Calculated properties

When CdSO4 in P6_222, hexagonal is calculated with r²SCAN, the energy above competing phases is 23 meV/atom.
We ran GGA-PBEsol on YIn4N5 in I4/mmm, tetragonal and found that its energy of formation is -0.23 eV/atom.